{"formula": "tetragonal GaRuTi", "sg": "I4mm", "xc": "r²SCAN", "Bader partial charge averaged over Ti sites [e]": 1.33, "Bader partial charge averaged over Ru sites [e]": -1.10, "Bader partial charge averaged over Ga sites [e]": -0.22}
{"formula": "trigonal InGeAsS", "sg": "P3m1", "xc": "r2SCAN+rVV10", "Bader partial charge averaged over In sites [e]": 1.00, "Bader partial charge averaged over Ge sites [e]": 0.19, "Bader partial charge averaged over As sites [e]": -0.29, "Bader partial charge averaged over S sites [e]": -0.90}
{"formula": "orthorhombic C8H6N2O3S", "sg": "P212121", "xc": "r2SCAN+rVV10", "Bader partial charge averaged over C sites [e]": 0.12, "Bader partial charge averaged over H sites [e]": 0.13, "Bader partial charge averaged over O sites [e]": -0.77, "Bader partial charge averaged over N sites [e]": -0.47, "Bader partial charge averaged over S sites [e]": 1.45}
{"formula": "orthorhombic ScLiK2P2", "sg": "Ibam", "xc": "r2SCAN+rVV10", "Bader partial charge averaged over K sites [e]": 0.75, "Bader partial charge averaged over Li sites [e]": 0.87, "Bader partial charge averaged over Sc sites [e]": 1.64, "Bader partial charge averaged over P sites [e]": -2.00}
{"formula": "orthorhombic BiNa2Cs", "sg": "Pmmn", "xc": "r2SCAN+rVV10", "Bader partial charge averaged over Cs sites [e]": 0.63, "Bader partial charge averaged over Na sites [e]": 0.75, "Bader partial charge averaged over Bi sites [e]": -2.13}
{"formula": "tetragonal TaCrPtO6", "sg": "P42nm", "xc": "r2SCAN+U", "Bader partial charge averaged over Pt sites [e]": 1.72, "Bader partial charge averaged over Cr sites [e]": 1.93, "Bader partial charge averaged over Ta sites [e]": 3.05, "Bader partial charge averaged over O sites [e]": -1.12}
{"formula": "monoclinic Sc6C2OS3", "sg": "C2/m", "xc": "r²SCAN", "Bader partial charge averaged over Sc sites [e]": 1.73, "Bader partial charge averaged over C sites [e]": -2.25, "Bader partial charge averaged over O sites [e]": -1.52, "Bader partial charge averaged over S sites [e]": -1.45}
{"formula": "cubic PdSbF6", "sg": "Fm-3m", "xc": "r²SCAN", "Bader partial charge averaged over Pd sites [e]": 1.12, "Bader partial charge averaged over Sb sites [e]": 3.15, "Bader partial charge averaged over F sites [e]": -0.71}
{"formula": "monoclinic TaGaOBr4", "sg": "C2", "xc": "r2SCAN+rVV10", "Bader partial charge averaged over Ga sites [e]": 0.71, "Bader partial charge averaged over Ta sites [e]": 2.59, "Bader partial charge averaged over O sites [e]": -1.18, "Bader partial charge averaged over Br sites [e]": -0.53}
{"formula": "triclinic C17H16N2", "sg": "P-1", "xc": "r2SCAN+rVV10", "Bader partial charge averaged over C sites [e]": 0.10, "Bader partial charge averaged over H sites [e]": 0.05, "Bader partial charge averaged over N sites [e]": -1.24}
{"formula": "Y3P2Te", "sg": "P-3m1", "xc": "r²SCAN", "Bader partial charge averaged over Y sites [e]": 1.79, "Bader partial charge averaged over P sites [e]": -2.00, "Bader partial charge averaged over Te sites [e]": -1.38}
{"formula": "orthorhombic LaYS3 (lanthanum yttrium sulfide)", "sg": "Pnma", "xc": "r²SCAN", "Bader partial charge averaged over La sites [e]": 1.92, "Bader partial charge averaged over Y sites [e]": 2.04, "Bader partial charge averaged over S sites [e]": -1.32}
{"formula": "La6Rh2In", "sg": "C2/m", "xc": "r²SCAN", "Bader partial charge averaged over La sites [e]": 0.85, "Bader partial charge averaged over Rh sites [e]": -1.65, "Bader partial charge averaged over In sites [e]": -1.80}
{"formula": "orthorhombic Ga8Ag3Ca3", "sg": "Immm", "xc": "r²SCAN", "Bader partial charge averaged over Ca sites [e]": 1.37, "Bader partial charge averaged over Ag sites [e]": -0.42, "Bader partial charge averaged over Ga sites [e]": -0.36}
{"formula": "bowieite (rhodium(III) sulfide)", "xc": "r²SCAN", "Bader partial charge averaged over Rh sites [e]": 0.60, "Bader partial charge averaged over S sites [e]": -0.40}
{"formula": "monoclinic AgInMo2O8 (silver indium molybdate)", "sg": "C2", "xc": "r²SCAN", "Bader partial charge averaged over Ag sites [e]": 0.82, "Bader partial charge averaged over In sites [e]": 2.07, "Bader partial charge averaged over Mo sites [e]": 2.79, "Bader partial charge averaged over O sites [e]": -1.06}
{"formula": "orthorhombic Hf3P2", "sg": "Pnma", "xc": "r²SCAN", "Bader partial charge averaged over Hf sites [e]": 1.29, "Bader partial charge averaged over P sites [e]": -1.93}
{"formula": "Y3IrAl3Ge2", "sg": "P-62m", "xc": "r²SCAN", "Bader partial charge averaged over Y sites [e]": 1.61, "Bader partial charge averaged over Ir sites [e]": -4.34, "Bader partial charge averaged over Al sites [e]": 1.36, "Bader partial charge averaged over Ge sites [e]": -2.28}
{"formula": "MgIrGa", "sg": "I212121", "xc": "r²SCAN", "Bader partial charge averaged over Mg sites [e]": 1.61, "Bader partial charge averaged over Ir sites [e]": -1.74, "Bader partial charge averaged over Ga sites [e]": 0.12}
{"formula": "monoclinic C3H5N13O2", "sg": "C2/c", "xc": "r2SCAN+rVV10", "Bader partial charge averaged over C sites [e]": 1.31, "Bader partial charge averaged over H sites [e]": 0.56, "Bader partial charge averaged over O sites [e]": -0.67, "Bader partial charge averaged over N sites [e]": -0.42}
{"formula": "monoclinic Pu4SrS8", "sg": "C2/m", "xc": "r2SCAN+rVV10", "Bader partial charge averaged over Sr sites [e]": 1.58, "Bader partial charge averaged over Pu sites [e]": 1.91, "Bader partial charge averaged over S sites [e]": -1.15}
{"formula": "Nb3O7F", "sg": "Pnma", "xc": "r²SCAN", "Bader partial charge averaged over Nb sites [e]": 2.91, "Bader partial charge averaged over O sites [e]": -1.14, "Bader partial charge averaged over F sites [e]": -0.77}
{"formula": "hexagonal Co3Ca2O8", "sg": "P63mc", "xc": "r2SCAN+U", "Bader partial charge averaged over Ca sites [e]": 1.59, "Bader partial charge averaged over Co sites [e]": 1.67, "Bader partial charge averaged over O sites [e]": -1.02}
{"formula": "MgTiAgAu", "sg": "F-43m", "xc": "r²SCAN", "Bader partial charge averaged over Mg sites [e]": 1.59, "Bader partial charge averaged over Ti sites [e]": 1.42, "Bader partial charge averaged over Ag sites [e]": -1.05, "Bader partial charge averaged over Au sites [e]": -1.96}